Simulation summary

We ran r²SCAN on Ba2IrAuC (P4/mmm) and found that its interband ε2 (3 eV) is 5.7 and its interband ε2 (5 eV) is 5.6.
When Y10RuAl3 (P63/mmc) is calculated with r²SCAN, the interband ε2 (3 eV) is 11 and the interband ε2 (5 eV) is 4.8.
We ran r²SCAN on ordered Hf0.5Zr0.5Ni3 (P63/mmc) and found that its interband ε2 (0.5 eV) is 11, its interband ε2 (0.75 eV) is 19, its interband ε2 (1 eV) is 22, its interband ε2 (1.25 eV) is 28, its interband ε2 (1.5 eV) is 32 and its interband ε2 (2 eV) is 38.
We ran r²SCAN on Ca3ScPd4 (P4/mmm) and found that its interband ε2 (3 eV) is 5.0 and its interband ε2 (5 eV) is 6.7.
When Pd4Mg2ScY (R-3m) is calculated with r²SCAN, the interband ε2 (3 eV) is 6.4 and the interband ε2 (5 eV) is 6.9.
When TlCdAg2Mg2Sc2 (P-4m2) is calculated with r²SCAN, the interband ε2 (3 eV) is 18 and the interband ε2 (5 eV) is 8.6.
When V4ZrB2 (Cmmm) is calculated with r²SCAN, the interband ε2 (0.5 eV) is 127, the interband ε2 (0.75 eV) is 69, the interband ε2 (1 eV) is 41, the interband ε2 (1.25 eV) is 29, the interband ε2 (1.5 eV) is 24 and the interband ε2 (2 eV) is 21.
When AlZr2Sc (Cmcm) is calculated with r²SCAN, the interband ε2 (0.5 eV) is 66, the interband ε2 (0.75 eV) is 40, the interband ε2 (1 eV) is 35, the interband ε2 (1.25 eV) is 37, the interband ε2 (1.5 eV) is 28 and the interband ε2 (2 eV) is 21.